{"formula": "LaPd₂In", "sg": "P6₃/mmc, #194", "xc": "r2SCAN", "unit cell volume [Å³]": 176.8, "number of atoms in the cell": 8}